Q: What does DFT-r2SCAN give for Sr6CdZr(BO3)6 (R-3)?
A: The r2SCAN Eg w/o SOC is 4.76 eV.

Q: What does DFT-r2SCAN give for Ca2PoF2 (#139)?
A: The r2SCAN Eg w/o SOC is 1.68 eV.

Q: What does DFT-r2SCAN give for silicon(IV) oxide (SiO2) (#82)?
A: The r2SCAN Eg w/o SOC is 6.46 eV.
When SiO2 (phase not stated) is measured, the band gap is 9.0 eV (indirect).

Task: estimate the DFT-r2SCAN result for changchengite (BiIrS).
Answer: r2SCAN Eg w/o SOC 0.96 eV

Task: estimate the DFT-r2SCAN result for K2Ni3Se4 (#70).
Answer: r2SCAN Eg w/o SOC 0.63 eV

Task: estimate the DFT-r2SCAN result for lutetium orthothiophosphate (LuPS4) (#14).
Answer: r2SCAN Eg w/o SOC 2.44 eV

Task: estimate the DFT-r2SCAN result for Na3Ca3GaP4 (P63mc).
Answer: r2SCAN Eg w/o SOC 1.14 eV

Task: estimate the DFT-r2SCAN result for C10H12N8O4 (#15).
Answer: r2SCAN Eg w/o SOC 2.16 eV

Task: estimate the DFT-r2SCAN result for SrAl2TiO6 (#15).
Answer: r2SCAN Eg w/o SOC 4.48 eV

Q: What does DFT-r2SCAN give for tetrahydroxydiborane (H4B2O4) (#14)?
A: The r2SCAN Eg w/o SOC is 5.20 eV.

Task: estimate the DFT-r2SCAN result for BiIn2GaS6 (#11).
Answer: r2SCAN Eg w/o SOC 2.24 eV

Q: What does DFT-r2SCAN give for LiAg2InCl6 (#146)?
A: The r2SCAN Eg w/o SOC is 2.64 eV.